Simulation summary

[DFT-HSE06] SrYAgIn (I-4m2, tetragonal): computed bandgap = 0.00 eV
[DFT-r2SCAN] Ni3PtSi2 (P4mm, tetragonal): computed bandgap = 0.00 eV
[SOGGA11-X] KNaLiAu3P2 (R3m, rhombohedral): computed bandgap = 2.11 eV
[DFT-HSE06] cubic double perovskite Sr2MgWO6: computed bandgap = 4.33 eV [expt.: Sr2MgWO6 (I4/m): optical gap 3.6 eV (onset of absorption, approximate)]
[DFT-HSE06] Cu2NiTe3 (P21/m): computed bandgap = 0.00 eV
[DFT-r2SCAN] BaGa2PbO6 (R-3, rhombohedral): computed bandgap = 2.77 eV
[DFT-r2SCAN] Zr4C2NO (P-1, triclinic): computed bandgap = 0.00 eV
[DFT-HSE06] BaLaPd2P2 (P-3m1, trigonal), -2.4% equibiaxial strain in (0001): computed bandgap = 0.00 eV